Simulation summary

hybrid DFT (HSE06) gives spinel HgAl<sub>2</sub>S<sub>4</sub> a unit-cell volume of 1094 Å³ and a number of atoms in the cell of 56.
r2SCANh predicts that BeCu<sub>2</sub>SiSe<sub>4</sub> (I-42m) has a unit cell volume (Z = 2) of 314.6 Å³ and a volume per atom of 19.66 Å³.